Computed values

At the r2SCAN with spin–orbit coupling level, positive charge carriers (holes) in PON (Cc) shows a maximum PF/τ at 300 K of 11 ×10¹⁰ W/(m K² s), a maximum PF/τ at 600 K of 31 ×10¹⁰ W/(m K² s) and a maximum PF/τ at 900 K of 47 ×10¹⁰ W/(m K² s).
According to r2SCAN with spin–orbit coupling, electrons as charge carriers in Cu2Nd4O7 (C2/m) has a maximum S²σ/τ at 300 K for abs(S) ≥ 100 μV/K of 3.1 ×10¹⁰ W/(m K² s), a maximum S²σ/τ at 600 K for abs(S) ≥ 100 μV/K of 8.5 ×10¹⁰ W/(m K² s) and a maximum S²σ/τ at 900 K for abs(S) ≥ 100 μV/K of 23 ×10¹⁰ W/(m K² s).
At the r2SCAN with spin–orbit coupling level, electrons as charge carriers in ZnAgPS4 (Pna21) shows a maximum PF/τ at 300 K of 10 ×10¹⁰ W/(m K² s), a maximum PF/τ at 600 K of 24 ×10¹⁰ W/(m K² s) and a maximum PF/τ at 900 K of 31 ×10¹⁰ W/(m K² s).
At the HSE06 with spin–orbit coupling level, electrons as charge carriers in β-Na2S2 shows a maximum PF/τ at 300 K of 3.1 ×10¹⁰ W/(m K² s) and a maximum PF/τ at 600 K of 8.2 ×10¹⁰ W/(m K² s).